Simulation summary

## Ni$_{2}$PtSi$_{4}$ (nickel platinum silicide) (R$\bar{3}$m)
r²SCAN results
unit cell volume (hexagonal axes, 21 atoms): 285.0 Å³

## In2VO5 (Cmcm)
r2SCAN+D3(BJ)-ATM results
unit cell volume (Z = 4): 418.2 Å³